Computed values

PtNb2Te6 (#12), point defect Zr_{Nb}, on 1 of 10 sublattice sites | HSE06 (remark: doubtful: it includes the strain energy of another functional's geometry) | energy of substitution: -1.00 eV
CaZnAl (C2/m), Cd substituting for Zn, 1 in 12 | r2SCAN | energy of substitution: 0.08 eV
monoclinic LaTaO4, point defect Ba_{La}, on 1 of 4 sublattice sites | r²SCAN+rVV10 | energy of substitution: 4.41 eV
Mg2NiO4 (#74), point defect Cu_{Ni}, on 1 of 4 sublattice sites | HSE06 (remark: doubtful: it includes the strain energy of another functional's geometry) | energy of substitution: 2.52 eV
ScZn2BiO6 (R3), Au substituting for Zn (site 2 of 2), 1 in 8 | vdW-DF-cx (remark: doubtful: it includes the strain energy of another functional's geometry) | energy of substitution: 4.98 eV
Cu3VSe4 (P-43m), Ni substituting for Cu, 1 in 12 | SevenNet-0 (machine-learned potential) | energy of substitution: 0.24 eV
Ti2AlC MAX phase (#194), point defect Ge_{C}, on 1 of 8 sublattice sites | vdW-DF-cx (remark: doubtful: it includes the strain energy of another functional's geometry) | energy of substitution: 3.89 eV
GeS2 (I-42d), Mg substituting for Ge, 1 in 10 | r2SCAN | energy of substitution: 0.86 eV
Nb5Se4 (#87), point defect Sn_{Nb} (12-fold site), on 1 of 15 sublattice sites | MS-B86bl (remark: doubtful: it includes the strain energy of another functional's geometry) | energy of substitution: 1.85 eV
Pt4Ni2GeSi2 (#6), point defect As_{Si} (site 2 of 2), on 1 of 8 sublattice sites | r²SCAN+rVV10 | energy of substitution: 1.65 eV
ordered Rb1.5K0.5AgP (#6), point defect Hg_{Ag}, on 1 of 8 sublattice sites | HSE06 | energy of substitution: 0.87 eV
monoclinic WO3 (#14), point defect Pd_{W} (site 1 of 2), on 1 of 8 sublattice sites | r2SCAN (remark: doubtful: it includes the strain energy of another functional's geometry) | energy of substitution: 12.14 eV
YIrZn (Cmcm), Pt substituting for Ir, 1 in 12 | N12 (remark: doubtful: it includes the strain energy of another functional's geometry) | energy of substitution: -0.79 eV
Ba3W2O9 (#166), point defect Ca_{Ba} (site 1 of 2), on 1 of 12 sublattice sites | PET-OMAD-S+D3(BJ) (machine-learned potential) | energy of substitution: 0.47 eV
La3Rh2Ag2Ge4 (Immm), Pt substituting for Ag, 1 in 6 | r²SCAN+SOC (remark: doubtful: it includes the strain energy of another functional's geometry) | energy of substitution: -1.73 eV
rhombohedral gallium telluride Ga7Te10 (No. 155), Au incorporated on the Te sublattice (site 2 of 5), 1/20 substitution | PBEsol (remark: doubtful) | energy of substitution: 1.34 eV
Fr2WF6 (#225), point defect Sb_{W}, on 1 of 4 sublattice sites | PET-MAD-S 1.6 (machine-learned potential) | energy of substitution: -1.19 eV
TiIrSi (#62), point defect Sn_{Ir}, on 1 of 8 sublattice sites | HSE06 | energy of substitution: 3.55 eV
L12 TiPd3, point defect Ru_{Ti}, on 1 of 8 sublattice sites | r2SCAN | energy of substitution: 3.13 eV
CdGa2SnAs4 (#121), point defect Sc_{Sn}, on 1 of 5 sublattice sites | PBEsol (remark: doubtful) | energy of substitution: -0.72 eV
CaRh2Si2 (#139), point defect Al_{Si}, on 1 of 10 sublattice sites | PBEsol | energy of substitution: 0.69 eV
TiCr2 (Fd-3m), Ta substituting for Ti, 1 in 8 | r²SCAN-L (remark: doubtful: it includes the strain energy of another functional's geometry) | energy of substitution: -0.22 eV
In4SnSe8 (R3m), I substituting for Se (next to 3 In), 1 in 16 | HSE06 (remark: doubtful: it includes the strain energy of another functional's geometry) | energy of substitution: -0.02 eV
La2Pd4InSi3 (P-4m2), Pt substituting for Pd (site 3 of 3), 1 in 16 | HSE06 | energy of substitution: -0.53 eV